Calculated properties

tetragonal CdHgSe₂ (I4̄2d, No. 122)
functional: Stillinger-Weber (force field)
volume of the conventional unit cell (16 atoms): 446.6 Å³
volume per atom: 27.91 Å³

triclinic Li₂ReBr₂Cl₄ (P1̄, No. 2)
functional: rVV10
remark: not the ground state
conventional cell volume (9 atoms): 206.6 Å³

hexagonal CaY₂Cu₁₅ (P6/mmm, No. 191)
functional: DFT-r2SCAN
unit cell volume: 262.6 Å³
number of atoms in the cell: 18

Pb5HgTe6 (C2/m)
functional: SCAN+rVV10
cell volume: 785.6 Å³
number of atoms in the cell: 24
volume per atom: 32.73 Å³

monoclinic Y₂CrMnO₆ (P2₁/c, No. 14)
functional: PBE+U
conventional cell volume (Z = 2): 230.4 Å³

SiO2 (C2/m)
functional: vdW-DF2
cell volume V (Z = 6): 157.1 Å³

Hf3RuNi2Ge3 (Amm2)
functional: DFT-PBE
volume of the conventional unit cell (Z = 2): 284.2 Å³

monoclinic La₃Rh₂Si₄ (C2/m, No. 12)
functional: DFT-r2SCAN
unit-cell volume: 394.2 Å³
number of atoms in the cell: 18
volume per atom: 21.90 Å³

hexagonal Co₂AsTe₂ (P6₃/mmc, No. 194)
functional: r²SCAN+D3(BJ)
unit-cell volume (Z = 2): 187.4 Å³

orthorhombic AtCl₃ (Cmc2₁, No. 36)
functional: PET-MAD-S 1.6+D3(BJ) (machine-learned potential)
volume of the unit cell (16 atoms): 489.7 Å³

MnWI6 (R-3)
functional: r²SCAN+U+rVV10
unit-cell volume (hexagonal axes): 815.5 Å³
number of atoms in the cell: 24
volume per atom: 33.98 Å³

monoclinic Sc₃InAl₂N₆ (Cm, No. 8)
functional: DFT-r2SCAN
volume of the conventional unit cell (Z = 2): 253.7 Å³

monoclinic In₂CrMnO₆ (P2₁/c, No. 14)
functional: PBE+U
volume of the conventional unit cell (Z = 2): 227.4 Å³
volume per atom: 11.37 Å³

orthorhombic Y₄BiTe₃ (Cmmm, No. 65)
functional: SevenNet-0 (machine-learned potential)
unit-cell volume (Z = 2): 477.9 Å³

GeSiC2 (P-6m2)
functional: PET-OMAD-S+D3(BJ) (machine-learned potential)
conventional cell volume: 56.36 Å³
number of atoms in the cell: 4

trigonal Mg₃ICl₅ (P31m, No. 157)
functional: r²SCAN+D3(BJ)
unit cell volume: 222.8 Å³
number of formula units Z: 1

zircon-type ScPO₄ (I4₁/amd, No. 141)
functional: DFT-r2SCAN
conventional cell volume: 251.5 Å³
number of formula units Z: 4

hexagonal Hf₂TiMnAl₃ (P6mm, No. 183)
functional: DFT-PBEsol
unit-cell volume: 114.3 Å³
number of atoms in the cell: 7
volume per atom: 16.32 Å³

hexagonal Rb₂AgAuTe₂ (P6̄m2, No. 187)
functional: optB88-vdW
volume of the conventional unit cell: 208.5 Å³
number of atoms in the cell: 6
volume per atom: 34.74 Å³

C15 ScAl2 (Fd-3m)
functional: DFT-PBEsol
volume of the conventional unit cell: 426.9 Å³
number of formula units Z: 8
volume per atom: 17.79 Å³

trigonal Ba₂AlAu (P3m1, No. 156)
functional: rSCAN
unit cell volume: 168.1 Å³
number of formula units Z: 1

AlThSbO6 (P312)
functional: DFT-r2SCAN
volume of the conventional unit cell: 113.0 Å³
number of atoms in the cell: 9

tetragonal Zr₃Pd₁₂Zn (P4/mmm, No. 123)
functional: DFT-r2SCAN
unit cell volume (Z = 1): 250.6 Å³

tetragonal BaAg₂Ge₂ (I4/mmm, No. 139)
functional: MACE-MPA-0 (machine-learned potential)
cell volume (Z = 2): 235.6 Å³
volume per atom: 23.56 Å³